Simulation summary

We ran r2SCAN on Zn2IBr3 in P-4m2 and found that its volume of the unit cell is 162.4 Å³, its number of formula units Z is 1 and its volume per atom is 27.06 Å³.

When GaTiV2N2 in P3m1 is calculated with r2SCAN, the volume of the unit cell (Z = 1) is 65.94 Å³.

We ran SevenNet-0 (machine-learned potential) on PtAlIn in P4/nmm and found that its volume of the unit cell (Z = 2) is 120.1 Å³ and its volume per atom is 20.02 Å³.

We ran r2SCAN on Ge3Si2C3 in Fmm2 and found that its volume of the unit cell (32 atoms) is 428.0 Å³ and its volume per atom is 13.37 Å³.